Computed values

Q: What does r2SCAN give for the (210) surface of MoBe12 (I4/mmm)?
A: The surface energy is 2.6 J/m^2.